Calculated properties

Within HSE06 hybrid DFT, GaBiO<sub>3</sub> (Cm, no. 8) is found to have a cell volume of 131.8 Å³ and a number of formula units Z of 2.

GaAsS4 (I-4) was studied in PET-OMAD-S+D3(BJ) (machine-learned potential) (remark: doubtful: it relaxed to a cell whose proportions differ from the given one's by over 8%), where its unit-cell volume equals 253.2 Å³ and its number of atoms in the cell equals 12.

Co<sub>2</sub>W (C2/m, no. 12) was studied in r2SCAN meta-GGA (remark: doubtful: the run may have ended in a false, metastable or unconverged electronic or spin state), where its volume of the conventional unit cell (Z = 4) equals 142.5 Å³.

Zn<sub>2</sub>CdP<sub>2</sub> (P-3m1, no. 164) was studied in r²SCAN+rVV10, where its cell volume (5 atoms) equals 89.70 Å³ and its volume per atom equals 17.94 Å³.

In2Al2PAs3 (P3m1) was studied in PET-OMAD-S (machine-learned potential), where its cell volume V (8 atoms) equals 198.3 Å³ and its volume per atom equals 24.79 Å³.

Within r²SCAN+rVV10, palladium monocarbide (R-3m, no. 166) is found to have a volume of the conventional unit cell (hexagonal axes, 12 atoms) of 125.0 Å³.

Y<sub>2</sub>Se (R-3m, no. 166) was studied in r2SCAN meta-GGA, where its unit cell volume (hexagonal axes) equals 253.0 Å³, its number of atoms in the cell equals 9 and its volume per atom equals 28.11 Å³.

Within r2SCAN meta-GGA, ordered W<sub>0.875</sub>Mo<sub>0.125</sub> (Im-3m, no. 229) is found to have a cell volume of 254.2 Å³ and a number of atoms in the cell of 16.

Within DFT (PBEsol), Ti3Zn2In (P4/mmm) is found to have a unit cell volume of 96.20 Å³ and a number of atoms in the cell of 6.

Within r2SCAN meta-GGA, rubidium hypophosphite (Pnma, no. 62) is found to have a unit cell volume (24 atoms) of 382.6 Å³.

Within DFT (PBEsol), FeMn<sub>3</sub>B<sub>3</sub>C (Pm, no. 6) is found to have a volume of the conventional unit cell of 62.67 Å³, a number of formula units Z of 1 and a volume per atom of 7.834 Å³.

Ag2I3 (R-3c) was studied in DFT (PBEsol), where its conventional cell volume (hexagonal axes) equals 911.4 Å³ and its number of atoms in the cell equals 30.

Y3Zn (P4/mmm) was studied in rMS-RPBEl, where its volume of the conventional unit cell equals 114.3 Å³, its number of formula units Z equals 1 and its volume per atom equals 28.58 Å³.

FeRuO3F2 (Amm2) was studied in r2SCAN meta-GGA, where its cell volume V (Z = 2) equals 180.7 Å³.

Within r²SCAN+rVV10, SnCdAg<sub>2</sub>SeS<sub>3</sub> (Cm, no. 8) is found to have a unit cell volume of 398.9 Å³ and a number of atoms in the cell of 16.

MoSeTe (P-6m2) was studied in rev-vdW-DF2, where its unit-cell volume equals 273.7 Å³ and its number of formula units Z equals 4.